Computed values

Within r²SCAN, tantalum phosphide (TaP) (#109) is found to have a unit cell volume (8 atoms) of 125.9 Å³.

NiGa (#12) was studied in r²SCAN, where its volume of the unit cell equals 211.0 Å³ and its number of formula units Z equals 8.

germanium disulfide (GeS2) (#72) was studied in r²SCAN+rVV10, where its unit cell volume (12 atoms) equals 308.9 Å³.

PuRu2Sn (Fm-3m) was studied in r²SCAN, where its unit cell volume (Z = 4) equals 286.7 Å³.

Ru2Pd2SbAs (#115) was studied in HSE, where its unit cell volume equals 101.1 Å³ and its number of atoms in the cell equals 6.

Within MACE-MPA-0 (machine-learned potential), Sc2Pt9Ga (#123) is found to have a unit cell volume of 191.4 Å³ and a number of formula units Z of 1.

cadmium tin nitride (CdSnN2) (#122) was studied in MACE-MPA-0 (machine-learned potential), where its unit-cell volume equals 255.8 Å³ and its number of atoms in the cell equals 16.

tantalum carbide (TaC) (#186) was studied in PET-OMat-S (machine-learned potential), where its unit cell volume equals 226.1 Å³, its number of atoms in the cell equals 16 and its volume per atom equals 14.13 Å³.